Computed values

1. HfSSe (P3m1): PBE+D3(BJ) volume of the conventional unit cell (3 atoms) 68.59 Å³
2. BaYCu$_{2}$Sn$_{2}$ (P$\bar{3}$m1): PET-MAD-S 1.6 (machine-learned potential) cell volume (6 atoms) 153.1 Å³, volume per atom 25.52 Å³
3. Ba2ZnBi2 (Ibam): MACE-MPA-0 (machine-learned potential) conventional cell volume 771.9 Å³, number of formula units Z 4, volume per atom 38.59 Å³
4. PbMnNpO$_{5}$ (P$\bar{1}$): r²SCAN+U conventional cell volume 251.0 Å³, number of atoms in the cell 16